Computed values

Crystal	Symmetry	Theory	Distance to the convex hull [meV per atom]	Energy of cohesion [eV atom⁻¹]	Crystal density [g/cm^3]
manganese ruthenium phosphide MnRuP	Amm2	r2SCAN	261	4.72	8.12